zinc-blende InSb [F-43m] was studied in r2SCAN, where its D_calc equals 5.58 g/cm³, its formation energy ΔEcp relative to the most competing phases equals -233 meV atom⁻¹, its E_coh equals 2.72 eV/atom and its electronic DOS g(EF) equals 0.00 per eV per atom. When it is measured, the density is 5774 kg/m³ (zincblende, 300 K) and the cohesive energy is 523 kJ/mol (298 K, enthalpy of atomization at 25 C).
LaCuP [P63/mmc] was studied in r2SCAN, where its D_calc equals 6.45 g/cm³, its formation energy ΔEcp relative to the most competing phases equals 86 meV atom⁻¹, its E_coh equals 4.87 eV/atom and its electronic DOS g(EF) equals 0.75 per eV per atom.
TlCuO3 [R3c] was studied in r2SCAN, where its D_calc equals 9.51 g/cm³ and its formation energy ΔEcp relative to the most competing phases equals 71 meV atom⁻¹.
Within r2SCAN, RaIrF6 [R-3] is found to have a D_calc of 7.31 g/cm³, a formation energy ΔEcp relative to the most competing phases of -137 meV atom⁻¹ and an E_coh of 4.44 eV/atom.
Within r2SCAN, Ta4CoOs3 [Im-3m] is found to have a D_calc of 17.95 g/cm³, an E_coh of 7.90 eV/atom and an electronic DOS g(EF) of 0.87 per eV per atom.
LiW4O8 [P-4] was studied in r2SCAN, where its D_calc equals 10.62 g/cm³, its formation energy ΔEcp relative to the most competing phases equals 188 meV atom⁻¹, its E_coh equals 6.24 eV/atom and its electronic DOS g(EF) equals 0.17 per eV per atom.
U2Ta6N9 [C2/m] was studied in r2SCAN, where its D_calc equals 13.96 g/cm³, its formation energy ΔEcp relative to the most competing phases equals 77 meV atom⁻¹, its E_coh equals 7.36 eV/atom and its electronic DOS g(EF) equals 0.12 per eV per atom.
Within PBEsol, CuInSe2 [R-3m] is found to have a D_calc of 5.350 g/cm³, a nearest-neighbor distance averaged over all atoms of 2.361 angstrom, a unit-cell parameter a of 4.049 angstrom, a lattice constant c of 22.05 angstrom and a first-shell ⟨d⟩ at the Se site of 2.232 angstrom. In the lab, CuInSe2 (chalcopyrite, I-42d) shows a density of 5.89 g/cm³.
Within r2SCAN+rVV10, Mg2AlSbN4 [Pc] is found to have a D_calc of 4.20 g/cm³, a formation energy ΔEcp relative to the most competing phases of -21 meV atom⁻¹ and an E_coh of 4.54 eV/atom.
CsAg2AuTe2 [P1] was studied in rev-vdW-DF2, where its D_calc equals 7.06 g/cm³.
Within r2SCAN, LiRh2Tl [Fm-3m] is found to have a D_calc of 11.27 g/cm³, a formation energy ΔEcp relative to the most competing phases of 86 meV atom⁻¹, an E_coh of 3.69 eV/atom and an electronic DOS g(EF) of 0.58 per eV per atom.
BiRhO3 [Pnma] was studied in r2SCAN+rVV10, where its D_calc equals 9.92 g/cm³, its formation energy ΔEcp relative to the most competing phases equals 25 meV atom⁻¹ and its E_coh equals 4.52 eV/atom.
Within r2SCAN+rVV10, RbScS2 [R-3m] is found to have a D_calc of 3.37 g/cm³, a formation energy ΔEcp relative to the most competing phases of -60 meV atom⁻¹ and an E_coh of 4.82 eV/atom.
Within r2SCAN, Cs3SbS4 (cesium thioantimonate(V)) [I-43m] is found to have a D_calc of 3.55 g/cm³, a formation energy ΔEcp relative to the most competing phases of 49 meV atom⁻¹ and an E_coh of 3.12 eV/atom.
Within r2SCAN, SrReO3 [Pm-3m] is found to have a D_calc of 8.50 g/cm³, a formation energy ΔEcp relative to the most competing phases of 73 meV atom⁻¹ and an E_coh of 5.87 eV/atom.
Within r2SCAN, LiSrBi [Pnma] is found to have a D_calc of 5.79 g/cm³, a formation energy ΔEcp relative to the most competing phases of -77 meV atom⁻¹ and an E_coh of 2.89 eV/atom.
Y3Ga5 [Cmcm] was studied in PBE, where its D_calc equals 5.97 g/cm³, its formation energy ΔEcp relative to the most competing phases equals 5 meV atom⁻¹, its E_coh equals 3.88 eV/atom and its electronic DOS g(EF) equals 0.51 per eV per atom.
hexagonal iron monoselenide [P63/mmc] was studied in r2SCAN+rVV10, where its D_calc equals 6.43 g/cm³, its E_coh equals 4.08 eV/atom and its electronic DOS g(EF) equals 0.622 per eV per atom. In experiments on it, the density is 6.7 g/cm³ (hexagonal, 298 K). In experiments on FeSe (P4/nmm), the cohesive energy is 707 kJ/mol (heats of formation).
K2NaAuO2 [Ibam] was studied in r2SCAN+rVV10, where its D_calc equals 5.12 g/cm³, its formation energy ΔEcp relative to the most competing phases equals 67 meV atom⁻¹ and its E_coh equals 3.21 eV/atom.
Within r2SCAN+rVV10, Cs2BiCrS4 [R-3m] is found to have a D_calc of 5.18 g/cm³ and an E_coh of 3.54 eV/atom.
Within r2SCAN+rVV10, TlAl2PS6 [I4/mcm] is found to have a D_calc of 2.98 g/cm³, a formation energy ΔEcp relative to the most competing phases of 63 meV atom⁻¹ and an E_coh of 3.96 eV/atom.
L10 MnGa [P4/mmm] was studied in r2SCAN, where its D_calc equals 7.33 g/cm³, its formation energy ΔEcp relative to the most competing phases equals -54 meV atom⁻¹, its E_coh equals 3.27 eV/atom and its electronic DOS g(EF) equals 0.33 per eV per atom.
Within PBEsol, Ag2CdSiSe4 [Aem2] is found to have a D_calc of 5.571 g/cm³, a nearest-neighbor distance averaged over all atoms of 2.409 angstrom, a unit-cell parameter a of 8.395 angstrom, a length of lattice vector b of 8.397 angstrom and a lattice constant c of 11.37 angstrom.
BaPbBr4 [P-1] was studied in r2SCAN+rVV10, where its D_calc equals 5.30 g/cm³, its formation energy ΔEcp relative to the most competing phases equals 36 meV atom⁻¹ and its E_coh equals 3.65 eV/atom.